[r2SCAN] Rb3HSe2O8 (C2/c): field gradient Vzz (H) = -0.34 ×10²¹ V/m², field gradient's asymmetry (H) = 0.47, quadrupole coupling size (H) = 0.023 MHz, highest NQR line (H) = 0.020 MHz, field gradient Vzz (Se) = 7.11 ×10²¹ V/m², field gradient's asymmetry (Se) = 0.09